Calculated properties

According to r2SCAN with HSE06 band edges, a N(O) center in eulytine-type Bi4Ge3O12 has a PL FWHM (300 K, electron capture, initial charge 0) of 0.63 eV. According to r2SCAN, SmMgTl [P-62m] has a L* of 82, a colour parameter a* of -4, a CIELAB yellow-blue coordinate b* of 5 and a C* of 6. According to r2SCAN, strontium iron nitride (Sr3Fe3N5) [P-1] has an E above hull of 0.0 meV/atom, a cohesive energy of 4.59 eV/atom and a mass density of 5.11 g/cc. At the r2SCAN level, iridium zinc silicide (Ir2ZnSi) [P4/mmm] (remark: metallic, and in good metals electrons carry most of the heat) shows a K/μ of 2.44, a speed of sound (longitudinal) of 4.97 km s⁻¹, a transverse sound velocity of 2.56 km s⁻¹, a mean sound velocity v_m of 2.86 km s⁻¹, a Debye temperature θ_D of 359 K and a minimum phonon thermal conductivity of 1.0 W/(m K). At the r2SCAN+rVV10 level, Ir(001)/LaAlO3(11−20) (remark: this method failed a lab check: a work of adhesion's change between two substrates) shows a work of separation of 1.77 J m-2, a work of adhesion (limited to the metal's work of cohesion) of 1.77 J m-2 and a contact angle of 120 °. At the r2SCAN level, the (101) surface of Ti4Co5Ag [P4/mmm] (11.7 Å film) (remark: doubtful) shows a surface energy per unit area of 1.7 J m-2. According to r2SCAN+rVV10, C13H14N2O5S [P-1] has a volume of 10 Å^3/atom. At the PBEsol level, Zr4Fe2Pt2SbAs3 [C2] (-1.5% isotropic strain within the (100) plane) (remark: doubtful) shows an effective mass of electrons of 0.60 mₑ.